First-principles data

formula, space group, system, theory, remark, result
Cd1 K2 Sb2 Sr1, "Pmc21, No. 26", -, r²SCAN, -, powder d 36.0 pm/V; largest d with pump and harmonic polarised alike 76.4 pm/V; Miller ratio 0.081 pm/V
Ca1 F4 Sr1, "R-3m, No. 166", "S at the F position, Wyckoff position 6c at (0, 0, 0.13)", r²SCAN with HSE06 band edges, further charges may be stable, zero phonon line (hole capture at charge -1) 4.85 eV; relaxation energy (hole capture at charge -1) 1.26 eV; mean phonon energy (hole capture at charge -1) 42 meV; lower bound on the Huang Rhys factor (hole capture at charge -1) 30.5; emission peak if radiative (hole capture at charge -1) 3.59 eV
As2 Fe1 O4, "P42/mbc, No. 135", -, r²SCAN+U, -, bulk modulus 62 GPa
"amorphous HfO2-Ta2O5-SiO2 (17.6 mol% Ta2O5 and 14.1 mol% SiO2, balance HfO2)", -, -, r²SCAN+rVV10, a learned potential made the glass, density 7.92 g/cm³
YIr2O6, P-31m, -, r²SCAN, -, shear modulus 56 GPa; Young's modulus 152 GPa
Br4 Co1 Cs1 K1, "P21/m, No. 11", -, HSE, -, sizes of the largest moments within atomic spheres (Co) 2.59 μB
F12 Tc1 Tl2 Zn3, "R-3m, No. 166", -, r²SCAN, -, other spins edge below the valence band top 0.04 eV; other spins edge above the conduction band bottom 1.16 eV
S5 Se1 Sn3, "P3m1, No. 156", -, r²SCAN+rVV10, doubtful: it includes the strain energy of another functional's geometry, formation energy -0.25 eV/atom